Calculated properties

Calculations on TaV3Cr2Co2 [I4mm] with r2SCAN (remark: doubtful) yield a volume of the unit cell (Z = 2) of 205.6 Å³.
With rev-vdW-DF2, we obtain for BaCuSn [Imm2] a volume of the unit cell (Z = 4) of 347.1 Å³.
Calculations on HgZnS$_{2}$O$_{8}$ [Pm] with SevenNet-l3i5 (machine-learned potential) yield a volume of the unit cell of 153.0 Å³ and a number of formula units Z of 1.
Calculations on KNd(SO$_{4}$)$_{2}$ [P2$_{1}$/c] with r2SCAN yield a volume of the unit cell (Z = 4) of 658.1 Å³ and a volume per atom of 13.71 Å³.
Calculations on intermetallic ZrTiPd$_{2}$ [P4/mmm] with r2SCAN yield a volume of the unit cell of 68.14 Å³ and a number of formula units Z of 1.
Calculations on the magnesium mercury iodide Mg$_{2}$HgI$_{4}$ [R$\bar{3}$m] with vdW-DF2 yield a volume of the unit cell (hexagonal axes) of 827.3 Å³ and a number of atoms in the cell of 21.
Calculations on rock salt potassium fluoride with r2SCAN yield a volume of the unit cell (Z = 4) of 150.3 Å³.
Calculations on L12 Ni$_{3}$Sn [Pm$\bar{3}$m] with SevenNet-0 (machine-learned potential) yield a volume of the unit cell (Z = 1) of 51.80 Å³.
Calculations on ordered GaP$_{0.375}$Sb$_{0.625}$ [P3m1] with r2SCAN yield a volume of the unit cell (16 atoms) of 408.0 Å³.
With r2SCAN+rVV10, we obtain for LuBiO$_{2}$Cl$_{2}$ [Pmma] a volume of the unit cell of 207.1 Å³ and a number of atoms in the cell of 12.
Calculations on intermetallic Zr$_{2}$Fe$_{7}$ [C2/m] with r2SCAN yield a volume of the unit cell of 252.2 Å³ and a number of atoms in the cell of 18.
Calculations on intermetallic NbAgCu$_{4}$ [F$\bar{4}$3m] with PBEsol yield a volume of the unit cell (Z = 4) of 313.9 Å³.
With EAM (force field), we obtain for intermetallic Pt$_{2}$Ni [P$\bar{3}$m1] a volume of the unit cell of 40.69 Å³ and a number of atoms in the cell of 3.
Calculations on the iron cobalt boride Fe$_{2}$CoB$_{2}$ [P4/mbm] with LDA (remark: doubtful: it relaxed to a cell whose proportions differ from the given one's by over 8%) yield a volume of the unit cell of 78.42 Å³ and a number of atoms in the cell of 10.
With r2SCAN, we obtain for RuC [F-43m] a volume of the unit cell of 93.04 Å³ and a number of atoms in the cell of 8.
With MEAM (force field), we obtain for intermetallic MnCo$_{2}$Ni [P3m1] a volume of the unit cell of 45.21 Å³ and a number of atoms in the cell of 4.